Simulation summary

CsICl2 in R-3m by PBE → cell volume V (hexagonal axes, Z = 3) 463.6 Å³, volume per atom 38.63 Å³
GaIn3Sb4 in P-43m by PBE → cell volume V 278.8 Å³, number of formula units Z 1